| Compound | Symmetry | Case | Theory | Remark | S (600 K, doping 1e+18 cm⁻³) [μV K⁻¹] | S (600 K, doping 1e+19 cm⁻³) [μV K⁻¹] | S (600 K, doping 1e+20 cm⁻³) [μV K⁻¹] | S (600 K, doping 1e+21 cm⁻³) [μV K⁻¹] |
|---|---|---|---|---|---|---|---|---|
| C20H12FeN8Pd | P-1, no. 2 | holes | r²SCAN + SOC | - | 754 | 556 | 359 | 169 |
| Ruddlesden-Popper Sr2SnO4 | I4/mmm | holes | HSE06 + SOC | - | 721 | 523 | 326 | 138 |
| K3O7ScSi2 | P6_3/mmc, no. 194 | electrons | r²SCAN + SOC | - | -525 | -329 | -148 | -38 |
| InSbSe | Pm, no. 6 | holes | r²SCAN + SOC | The undoped crystal's own electrons and holes change the coefficient by 10 μV/K or more up to 10¹⁸ per cm³ at 900 K, and the second set's often at heavier doping and lower temperature too. Those values hang on the gap, and on giving electrons and holes the same relaxation time. r2SCAN usually makes a gap too narrow. HSE06 gives these bands a gap of 1.30 eV | 568 | 370 | 182 | 49 |
| O5SSn | C2/c, no. 15 | holes | HSE06 + SOC | The holes are so heavy that they may hop rather than move in bands, which the calculation assumes | 814 | 616 | 417 | 215 |
| Lu3TlC | Pm-3m | holes | r²SCAN + SOC | The undoped crystal's own electrons and holes change the coefficient by 10 μV/K or more up to 10²⁰ per cm³ at 300 K, up to 10²⁰ at 600 K and up to 10²¹ at 900 K, and the second set's often at heavier doping and lower temperature too. Those values, of which some even have their sign reversed, hang on the overlap, and on giving electrons and holes the same relaxation time. r2SCAN can close a real gap. HSE06 gives these bands no gap | -51 | -47 | -3 | 96 |
| Hf3O8Si | P-43m, no. 215 | electrons | r²SCAN + SOC | - | -747 | -548 | -352 | -166 |
| S3Sc2 | C2/m, no. 12 | electrons | r²SCAN + SOC | - | -615 | -418 | -227 | -71 |